Calculated properties

- Co$_{3}$OF$_{4}$ in Cmcm, no. 63, u: 7.2, double counting: following, kelvin: 600: PBEsol+DMFT at 600 K with U = 7.2 eV DMFT magnetic-ion character of the band-edge states (lesser of the two edge values, 0 if there is no gap or a broad band defines it) 87 %